{"formula": "YLa2Se3", "sg": "P-3m1", "xc": "r2SCAN+rVV10", "energy above hull [meV/atom]": 2, "cohesive energy [eV/atom]": 5.68, "states at Fermi level [per eV per atom]": 0.57, "unenhanced Sommerfeld coefficient [mJ/(mol K²)]": 8.10, "density [g/cm³]": 6.29}
{"formula": "Al4As2O9", "sg": "Pbam", "xc": "r2SCAN", "vibrational entropy (50 K) [J/(mol K)]": 8, "vibrational entropy (100 K) [J/(mol K)]": 38, "vibrational entropy (200 K) [J/(mol K)]": 125, "vibrational entropy (298 K) [J/(mol K)]": 212, "vibrational entropy (600 K) [J/(mol K)]": 420, "vibrational entropy (1000 K) [J/(mol K)]": 597}
{"formula": "LaFe2GeN", "sg": "Cmcm", "xc": "r2SCAN", "energy above hull [meV/atom]": 0.0, "cohesive energy [eV/atom]": 5.09, "states at Fermi level [per eV per atom]": 0.07, "unenhanced Sommerfeld coefficient [mJ/(mol K²)]": 0.80, "density [g/cm³]": 7.21}
{"formula": "Ga3ScCa", "sg": "Cmcm", "xc": "r2SCAN", "energy above hull [meV/atom]": 55, "cohesive energy [eV/atom]": 3.51, "states at Fermi level [per eV per atom]": 0.54, "unenhanced Sommerfeld coefficient [mJ/(mol K²)]": 6.40, "density [g/cm³]": 4.62}
{"formula": "melt-quenched amorphous 48.1In2O3-26.7WO3-16.3GeO2-8.9SiO2 (mol%)", "xc": "r2SCAN+rVV10", "remark": "a learned potential made the glass", "vibrational entropy at 300 K [k_B per atom]": 2.59, "zero-point energy [meV/atom]": 69.0}
{"formula": "Sn3La5", "sg": "P63/mcm", "xc": "r2SCAN", "electrons part of heat capacity [J/(mol K)]": 4.0}
{"formula": "Ga2InTi6", "sg": "P42/mnm", "xc": "r2SCAN", "energy above hull [meV/atom]": 75, "cohesive energy [eV/atom]": 4.33, "states at Fermi level [per eV per atom]": 0.39, "unenhanced Sommerfeld coefficient [mJ/(mol K²)]": 8.37, "density [g/cm³]": 5.85}
{"formula": "SnP", "sg": "I4mm", "xc": "PET-OMAD-S (machine-learned potential)", "lowest optical phonon at the zone centre (negative if imaginary) [cm⁻¹]": 206.0, "mean linear thermal expansion coefficient at 300 K [10⁻⁶/K]": 8.801, "thermal expansion coefficient across the c axis at 300 K [10⁻⁶/K]": 22.81, "thermal expansion coefficient along the c axis at 300 K [10⁻⁶/K]": -19.21, "mean Grüneisen parameter at 300 K": 0.664, "heat capacity at constant pressure at 300 K [J/(mol K)]": 47.24}
{"formula": "Ba3BiO", "sg": "Pm-3m", "xc": "r2SCAN+rVV10", "vibrational entropy (50 K) [J/(mol K)]": 50.5, "vibrational entropy (100 K) [J/(mol K)]": 110.5, "vibrational entropy (200 K) [J/(mol K)]": 186.5, "vibrational entropy (298 K) [J/(mol K)]": 234.0, "vibrational entropy (600 K) [J/(mol K)]": 320.0, "vibrational entropy (1000 K) [J/(mol K)]": 383.5}
{"formula": "Gd5Si4", "sg": "Pnma", "xc": "r2SCAN", "energy above hull [meV/atom]": 0.0, "cohesive energy [eV/atom]": 5.13, "states at Fermi level [per eV per atom]": 0.35, "unenhanced Sommerfeld coefficient [mJ/(mol K²)]": 7.29, "density [g/cm³]": 6.91, "experiment": "density = 7.062 g/cm³ (X-ray)"}
{"formula": "Ti8Si2C3N", "sg": "Cm", "xc": "PBEsol+DMFT", "electronic heat capacity coefficient γ [mJ/(mol K²)]": 18.02}
{"formula": "perovskite GaDyO3", "xc": "r2SCAN", "vibrational entropy (50 K) [J/(mol K)]": 6.5, "vibrational entropy (100 K) [J/(mol K)]": 24.0, "vibrational entropy (200 K) [J/(mol K)]": 64.0, "vibrational entropy (298 K) [J/(mol K)]": 99.5, "vibrational entropy (600 K) [J/(mol K)]": 175.5, "vibrational entropy (1000 K) [J/(mol K)]": 236.5}
{"formula": "CuCo4Sr2Sb3", "sg": "P-4m2", "xc": "PBEsol+DMFT", "electronic heat capacity coefficient γ [mJ/(mol K²)]": 73.42}
{"formula": "Ca2Sb", "sg": "I4/mmm", "xc": "r2SCAN+rVV10", "vibrational entropy (50 K) [J/(mol K)]": 13.8, "vibrational entropy (100 K) [J/(mol K)]": 43.2, "vibrational entropy (200 K) [J/(mol K)]": 87.0, "vibrational entropy (298 K) [J/(mol K)]": 115.2, "vibrational entropy (600 K) [J/(mol K)]": 166.5, "vibrational entropy (1000 K) [J/(mol K)]": 204.6}
{"formula": "Ni2Sn3", "sg": "P-3m1", "xc": "PBEsol+DMFT", "electronic heat capacity coefficient γ [mJ/(mol K²)]": 6.610}
{"formula": "Cu2SrBaS2F2", "sg": "P4mm", "xc": "r2SCAN", "isochoric heat capacity (50 K) [J/(mol K)]": 64.8, "isochoric heat capacity (100 K) [J/(mol K)]": 124.8, "isochoric heat capacity (200 K) [J/(mol K)]": 172.8, "isochoric heat capacity (298 K) [J/(mol K)]": 186.4, "isochoric heat capacity (600 K) [J/(mol K)]": 196.0, "isochoric heat capacity (1000 K) [J/(mol K)]": 198.4}
{"formula": "Pt2NiV", "sg": "Pmmn", "xc": "r2SCAN", "energy above hull [meV/atom]": 0.0, "cohesive energy [eV/atom]": 5.67, "states at Fermi level [per eV per atom]": 0.63, "unenhanced Sommerfeld coefficient [mJ/(mol K²)]": 5.92, "density [g/cm³]": 15.5, "formation energy with spin-orbit coupling [eV/atom]": -0.492}
{"formula": "Ca2RuPt3Si4", "sg": "P-4m2", "xc": "r2SCAN", "energy above hull [meV/atom]": 0.0, "cohesive energy [eV/atom]": 5.62, "states at Fermi level [per eV per atom]": 0.39, "unenhanced Sommerfeld coefficient [mJ/(mol K²)]": 9.2, "density [g/cm³]": 8.54, "formation energy with spin-orbit coupling [eV/atom]": -0.991}
{"formula": "BiNiAs", "sg": "P21/c", "xc": "r2SCAN", "energy above hull [meV/atom]": 83, "cohesive energy [eV/atom]": 3.39, "states at Fermi level [per eV per atom]": 0.43, "unenhanced Sommerfeld coefficient [mJ/(mol K²)]": 3.03, "density [g/cm³]": 9.59, "formation energy with spin-orbit coupling [eV/atom]": -0.085}
{"formula": "Co5W", "sg": "Cmmm", "xc": "PBEsol+DMFT", "electronic heat capacity coefficient γ [mJ/(mol K²)]": 34.650}
{"formula": "Hf4BaSe8", "sg": "R-3m", "xc": "r2SCAN+rVV10", "energy above hull [meV/atom]": 18, "cohesive energy [eV/atom]": 5.54, "states at Fermi level [per eV per atom]": 0.32, "unenhanced Sommerfeld coefficient [mJ/(mol K²)]": 9.8, "density [g/cm³]": 6.52, "formation energy with spin-orbit coupling [eV/atom]": -1.650}
{"formula": "TiSi5C6", "sg": "P3m1", "xc": "PET-OMAD-S (machine-learned potential)", "lowest optical phonon at the zone centre (negative if imaginary) [cm⁻¹]": 94.07, "mean linear thermal expansion coefficient at 300 K [10⁻⁶/K]": 1.965, "mean Grüneisen parameter at 300 K": 0.521, "heat capacity at constant pressure at 300 K [J/(mol K)]": 176.3, "entropy at 298.15 K [J/(mol K)]": 135.8}
{"formula": "TiHf4C2N3", "sg": "Immm", "case": "(001) facet, 7.9 Å thick film", "xc": "PBEsol+DMFT", "electronic heat capacity coefficient γ [mJ/(mol K²)]": 10.32}
{"formula": "KScHBP2O9", "sg": "P-1", "xc": "r2SCAN", "isochoric heat capacity (50 K) [J/(mol K)]": 34, "isochoric heat capacity (100 K) [J/(mol K)]": 90, "isochoric heat capacity (200 K) [J/(mol K)]": 172, "isochoric heat capacity (298 K) [J/(mol K)]": 226, "isochoric heat capacity (600 K) [J/(mol K)]": 309, "isochoric heat capacity (1000 K) [J/(mol K)]": 344}
{"formula": "B27-TiB", "xc": "r2SCAN", "lowest optical phonon at the zone centre (negative if imaginary) [cm⁻¹]": 253.3, "mean linear thermal expansion coefficient at 300 K [10⁻⁶/K]": 5.781, "mean Grüneisen parameter at 300 K": 1.327, "heat capacity at constant pressure at 300 K [J/(mol K)]": 36.08, "entropy at 298.15 K [J/(mol K)]": 27.48, "experiment": "linear thermal expansion coefficient = 8.6 10⁻⁶/K, standard entropy = 30 J/(mol K) (298 K)"}
{"formula": "Sc5YP6", "sg": "C2/m", "xc": "r2SCAN", "energy above hull [meV/atom]": 17, "cohesive energy [eV/atom]": 5.42, "states at Fermi level [per eV per atom]": 0.10, "unenhanced Sommerfeld coefficient [mJ/(mol K²)]": 2.9, "density [g/cm³]": 3.55}
{"formula": "ZnTi3", "sg": "I4/mmm", "xc": "r2SCAN", "energy above hull [meV/atom]": 28, "cohesive energy [eV/atom]": 3.99, "states at Fermi level [per eV per atom]": 0.87, "unenhanced Sommerfeld coefficient [mJ/(mol K²)]": 8.20, "density [g/cm³]": 5.36}
{"formula": "Mn6O", "sg": "P-31m", "case": "[11-20] axis strained by -2.25%, remaining dimensions unchanged", "xc": "PBEsol+DMFT", "electronic heat capacity coefficient γ [mJ/(mol K²)]": 33.453}
{"formula": "Cu9Ga4", "xc": "r2SCAN", "volume change on forming from the elements [%]": -9.95, "heat of formation [kJ/mol]": -147, "energy above competing phases [kJ/mol]": -103}
{"formula": "RhInF6", "sg": "R-3", "xc": "r2SCAN", "isochoric heat capacity (50 K) [J/(mol K)]": 31.2, "isochoric heat capacity (100 K) [J/(mol K)]": 78.4, "isochoric heat capacity (200 K) [J/(mol K)]": 136.0, "isochoric heat capacity (298 K) [J/(mol K)]": 164.0, "isochoric heat capacity (600 K) [J/(mol K)]": 188.8, "isochoric heat capacity (1000 K) [J/(mol K)]": 195.2}
{"formula": "SrCd2O3", "sg": "P-3m1", "xc": "PBEsol", "entropy at 298.15 K [J/(mol K)]": 169.20}
{"formula": "Cd12Mg5Sr7SbAs15", "sg": "P3m1", "case": "element: Mg", "xc": "a learned potential, harmonic, on a structure that the potential relaxed and DFT didn't", "ratio of the lowest phonon gap's upper edge to its lower (1 if there is no gap) by a learned potential": 1.05, "zero-point energy by a learned potential [meV per atom]": 24.8, "vibrational entropy at 298 K by a learned potential [J/(mol K)]": 1572, "mean frequency of Mg's vibrations by a learned potential [cm⁻¹]": 195, "root-mean-square displacement of Mg along one axis at 298 K by a learned potential [Å]": 0.149}